Calculated properties

cubic InCo4O8 (001) in F-43m, 8.1 Å thick layer by PBEsol+DMFT → Sommerfeld constant 47.80 mJ/(mol K²)
D022 Ni3V by PBEsol+DMFT → Sommerfeld constant 7.560 mJ/(mol K²)
orthorhombic CuBa2O3 in Immm by PBEsol+DMFT → Sommerfeld constant 1.992 mJ/(mol K²)
orthorhombic CuPtCo in Imm2 by PBEsol+DMFT → Sommerfeld constant 79.50 mJ/(mol K²)
tetragonal AuCoTi4 in P4/mmm by PBEsol+DMFT → Sommerfeld constant 14.646 mJ/(mol K²)
hexagonal V2HfN3 in P-6m2 by PBEsol+DMFT → Sommerfeld constant 5.394 mJ/(mol K²)
NbFe in Pm-3m by PBEsol+DMFT → Sommerfeld constant 21.88 mJ/(mol K²)
orthorhombic SnNi4Y in Cmmm by PBEsol+DMFT → Sommerfeld constant 15.588 mJ/(mol K²)